Calculated properties

Ti₂Al₅Ge [P4̄m2], (112) facet, slab: large
functional: BEEF-vdW, on RPBE's structures
adsorption energy ΔE_H calculated with the BEEF-vdW functional: -0.43 eV
adsorption energy ΔE_N calculated with the BEEF-vdW functional: -1.62 eV
E_ads(H) − E_ads(N) (BEEF-vdW): 1.19 eV